First-principles data

Q: What does DFT-r2SCAN give for La6CoRhIr2 (R3)?
A: The E above hull is 87 meV per atom, the atomisation energy per atom is 5.31 eV/atom, the electronic DOS g(E_F) is 0.48 per eV per atom, the Sommerfeld constant without mass enhancement is 11.4 mJ/(mol K²), the ρ is 7.89 g/cm^3 and the E_form (SOC) is -0.489 eV/atom.